Calculated properties

Li3AlP2 (Ibam), temperature: 300 by Boltzmann equation in PET-MAD, on a structure that the potential relaxed and DFT didn't → mean lattice thermal conductivity at 300 K by the Boltzmann equation in a learned potential 8.11 W/(m K), lattice thermal conductivity in its best direction at 300 K by the Boltzmann equation in a learned potential 11.28 W/(m K), lattice thermal conductivity in its worst direction at 300 K by the Boltzmann equation in a learned potential 6.19 W/(m K), ratio of the best direction's lattice thermal conductivity to the worst's at 300 K by the Boltzmann equation in a learned potential 1.82, mean lattice thermal conductivity with one isotope of each element at 300 K by the Boltzmann equation in a learned potential 8.36 W/(m K), mean width of the phonons, as a share of their frequency, at 300 K by the Boltzmann equation in a learned potential 1.1 %
tetragonal LiAlSiO₄ (I-4), temperature: 300 by PET-MAD, anharmonic (SCPH), on a structure that the potential relaxed and DFT didn't → lowest static frequency in the superlattice at 300 K by SCPH in a learned potential 83 cm⁻¹, static frequency of the softest mode that doubles the cell at 300 K by SCPH in a learned potential 83 cm⁻¹, static frequency of the lowest optical mode at Γ, if it's polar, at 300 K by SCPH in a learned potential 227 cm⁻¹, anharmonicity σ at 300 K by SCPH in a learned potential 0.20, vibrational free energy at 300 K by SCPH in a learned potential 75.4 meV per atom, temperature from which it is stable by SCPH in a learned potential 0.0 K
trigonal VNbC (P3m1), keeping the TaNbC lattice by PET-OMAD-S (machine-learned potential) → elastic constant C44 29.51 GPa, Poisson's ratio (Hill average) 0.316, longitudinal speed of sound in a polycrystal 5.462 km/s, transverse speed of sound in a polycrystal 2.833 km/s, elastic Debye temperature 394.5 K
geversite (PtSb₂) by PET-OMAD-S (machine-learned potential) → bulk modulus 107 GPa
tetragonal NaInBr₂ (P4/mmm) by perturbation theory for the dielectric response (r2SCAN) → electronic permittivity behind the polarons 5.16
tetragonal Ca₃PbSn₂ (P4/mmm) by r²SCAN → share of sunlight that a flat surface absorbs 35 %, plasmonic quality −ε1/ε2 at 555 nm 0.34, reflectance at 555 nm 59 %, contrast of the reflectance between polarisations at 555 nm 33 points, ratio of the second-greatest to the greatest of the three principal plasma energies 1
cotunnite-type CaH₂, (010) face, 8.8 Å slab by DFT-LDA → calculated smallest direct gap 3.145 eV
trigonal HfPdPb (P-3m1) by a learned potential, which relaxed it where DFT didn't → volume, as a learned potential alone relaxes it 21.78 Å³ per atom, formation energy, as a learned potential alone relaxes it -0.429 eV per atom, energy above rivals, as a learned potential alone relaxes it 109 meV per atom
tetragonal K₂IBr (P4/mmm) by GGA-PBEsol → shear modulus (Hill average) 6.89 GPa, Young's modulus (Hill average) 17.65 GPa, highest zone-centre vibration of the computed cell 132.4 cm⁻¹, energy of mixing from KI and KBr in the Fm-3m structure 17.55 meV/atom, Poisson's ratio (Hill average) 0.281, longitudinal speed of sound in a polycrystal 2.748 km/s
tetragonal Mo₂RhPt (P4mm) by GGA-PBEsol → bulk modulus 283 GPa
orthorhombic ScTi₄Si₃ (Cmcm) by GGA-PBE → net moment 0.00 μB per atom
monoclinic CsAu(BrO₃)₄ (C2) by HSE → calculated least direct gap 3.85 eV